{"formula": "La3Y2Sc", "sg": "Cmmm, orthorhombic", "xc": "r2SCAN", "states at the Fermi level per eV per atom of its element (La 5d)": 1.17, "states at the Fermi level per eV per atom of its element (La 4f)": 0.13, "states at the Fermi level per eV per atom of its element (Y 4d)": 1.08, "states at the Fermi level per eV per atom of its element (Sc 3d)": 0.99}
{"formula": "RbPBr3", "sg": "P-1", "xc": "r2SCAN+rVV10", "energy of formation [eV/atom]": -1.0}
{"formula": "MnCr(PO4)2", "sg": "P2_1/m, monoclinic", "xc": "r2SCAN+U", "energy of formation [eV/atom]": -2.4}
{"formula": "MgCoO3", "sg": "R-3, rhombohedral", "case": "(0001) surface, slab thickness = 18.0 Å", "xc": "r2SCAN", "net moment [μB/atom]": 0.2}